Simulation summary

Within AM05, In substituting for Zn (next to 4 Ag and 8 Zn) in Ag4Zn5 [I4/mmm] (1 in 15) (remark: doubtful: it includes the strain energy of another functional's geometry) is found to have a substitution energy E_sub of 0.51 eV. The point defect Ba_Rb (10-fold site) in tetragonal Rb5CoTeO2 [P4/mmm] (site fraction 1/20) was studied in HSE06 hybrid DFT, where its substitution energy E_sub equals -0.40 eV. The point defect Sn_P in tetragonal BSi2P [I-42d] (site fraction 1/16) was studied in HSE06 hybrid DFT (remark: doubtful: it includes the strain energy of another functional's geometry), where its substitution energy E_sub equals 3.38 eV. Within DFT (PBEsol), the point defect Gd_Y in tetragonal Y2ScGa2 [P4/mbm] (site fraction 1/12) is found to have a substitution energy E_sub of 0.11 eV. The point defect Ag_Ru in WC-type RuB (site fraction 1/18) was studied in HSE06 hybrid DFT (remark: doubtful: it includes the strain energy of another functional's geometry), where its substitution energy E_sub equals 4.19 eV. Within mBEEF, the point defect Ta_W in monoclinic HfWO5 [Cc] (site fraction 1/4) (remark: doubtful: it includes the strain energy of another functional's geometry) is found to have a substitution energy E_sub of -0.76 eV. Within r²SCAN-L, the point defect Ru_Fe in tetragonal Fe2B [I4/mcm] (site fraction 1/16) (remark: doubtful: it includes the strain energy of another functional's geometry) is found to have a substitution energy E_sub of 0.48 eV. The point defect Cd_Al (6-fold site) in rhombohedral CaY2Cu2Al7 [R-3m] (site fraction 1/28) was studied in TM (remark: doubtful: it includes the strain energy of another functional's geometry), where its substitution energy E_sub equals 0.59 eV. Within PET-OMat-S+D3(BJ) (machine-learned potential), As substituting for C in YAlCO [P63mc] (1 in 8) is found to have a substitution energy E_sub of 0.08 eV. Within OFR2, the point defect Mo_Au in A15 Ti3Au (site fraction 1/8) (remark: doubtful: it includes the strain energy of another functional's geometry) is found to have a substitution energy E_sub of 1.78 eV. P substituting for S (next to 1 Cu and 3 Ti) in Cu2CoTi3S8 [R-3m] (1 in 16) was studied in r²SCAN+rVV10 (remark: doubtful: it includes the strain energy of another functional's geometry), where its substitution energy E_sub equals 1.72 eV. Within DFT (PBEsol), the point defect O_N (site 2 of 3) in hexagonal Nb3CN2 [P-6m2] (site fraction 1/16) is found to have a substitution energy E_sub of -1.66 eV. The point defect K_La in cubic Mg2LaAg [F-43m] (site fraction 1/8) was studied in DFT-LDA (remark: doubtful: it includes the strain energy of another functional's geometry), where its substitution energy E_sub equals 1.91 eV. Within r2SCAN meta-GGA, the point defect Bi_Hf in orthorhombic HfSnS4 [Imma] (site fraction 1/4) is found to have a substitution energy E_sub of 5.06 eV. Within r2SCAN meta-GGA, the point defect Ca_Ba in tetragonal BaTiO3 [P4mm] (site fraction 1/8) is found to have a substitution energy E_sub of 0.27 eV. The point defect Fe_Mn in orthorhombic MnAu3Cu4 [Pmma] (site fraction 1/4) was studied in PET-OMat-S (machine-learned potential), where its substitution energy E_sub equals 0.56 eV. Na substituting for Ni (14-fold site) in Ti3Ni4 [R-3] (1 in 16) was studied in HSE06 hybrid DFT (remark: doubtful: it includes the strain energy of another functional's geometry), where its substitution energy E_sub equals 2.91 eV. The point defect Pd_Ag (8-fold site) in hexagonal SrAg4Zn [P-6m2] (site fraction 1/24) was studied in PET-OMat-S (machine-learned potential), where its substitution energy E_sub equals -0.53 eV. C substituting for Ga in hexagonal YGaO3 [P63cm] (1 in 6) was studied in DFT (PBEsol), where its substitution energy E_sub equals 5.05 eV. Within PET-OMat-S (machine-learned potential), the point defect Zr_Y in tetragonal YCu2BiO2Se2 [P4mm] (site fraction 1/4) is found to have a substitution energy E_sub of 1.36 eV. Within rVV10, the point defect Zr_Nb in cubic NbRuCo4 [F-43m] (site fraction 1/4) (remark: doubtful: it includes the strain energy of another functional's geometry) is found to have a substitution energy E_sub of -0.45 eV. Within r2SCAN meta-GGA, Ga substituting for Si in Cu2SiO3 [Cmc21] (1 in 6) is found to have a substitution energy E_sub of 3.26 eV. The point defect Nb_Cr in monoclinic CoCrO4 [C2/c] (site fraction 1/6) was studied in r2SCAN meta-GGA, where its substitution energy E_sub equals -1.92 eV. Within optB86b-vdW, Lu at the Sb position in Sb2Se2Te [R-3m, #166] (substitution level 1/14) (remark: doubtful: it includes the strain energy of another functional's geometry) is found to have a substitution energy E_sub of -3.33 eV. Within DFT (PBEsol), the point defect Ge_S in famatinite Cu3SbS4 (site fraction 1/16) is found to have a substitution energy E_sub of 1.29 eV. The point defect Cr_Nb (6-fold site) in tetragonal Nb3Si2 [P4/mbm] (site fraction 1/18) was studied in DFT (PBEsol), where its substitution energy E_sub equals 1.60 eV. Within r²SCAN+rVV10+SOC, the point defect Ga_Si in tetragonal YCuSi [P4/nmm] (site fraction 1/8) is found to have a substitution energy E_sub of 0.47 eV. The point defect Bi_Te in monoclinic Pb6S5Te [P2/m] (site fraction 1/4) was studied in HSE06 hybrid DFT (remark: doubtful: it includes the strain energy of another functional's geometry), where its substitution energy E_sub equals 1.88 eV. The point defect Cs_Fr in hexagonal FrScSe2 [P63/mmc] (site fraction 1/8) was studied in DFT (PBEsol), where its substitution energy E_sub equals -0.23 eV. The point defect Ge_Si in orthorhombic Nb5Si2P [Fmmm] (site fraction 1/8) was studied in r2SCAN meta-GGA, where its substitution energy E_sub equals 0.67 eV. Within DFT (PBEsol), the point defect Ti_Ga in chalcopyrite CuGaSe2 [I-42d] (site fraction 1/8) is found to have a substitution energy E_sub of -0.31 eV. Within r2SCAN meta-GGA, Mn substituting for Ti in Ti2MoCu [P4/mmm] (1 in 16) is found to have a substitution energy E_sub of 0.59 eV.